First-principles data

- WAu₅ (space group P6̄2m, hexagonal), +1.2% biaxial strain in the (0001) plane: DFT-r2SCAN ε⊥ (normal to the (0001) plane) -1.170 %